compound  space group  method  formation enthalpy [eV atom⁻¹]
TiMnSe₄  C2/m, no. 12  r2SCAN+rVV10  -0.98